Simulation summary

When Sn2HfS2Se4 (P3m1) is calculated with r²SCAN+D3(BJ), the unit cell volume (Z = 1) is 224.3 Å³.
We ran DFT (r2SCAN) on Y3ScSi3 (R3c) and found that its cell volume V (hexagonal axes) is 972.3 Å³ and its number of atoms in the cell is 42.